Q: What does r2SCAN give for CaPd3Al (Cm)?
A: The resistivity times mean free path along worst axis is 26.7 ×10⁻¹⁶ Ω m².